Computed values

Q: What does r2SCAN, with independent particles give for ScHfSn (space group P6<sub>3</sub>/mmc, #194)?
A: The k<sub>film</sub>(248 nm) is 2.38 and the film refractive index at 248 nm is 2.37.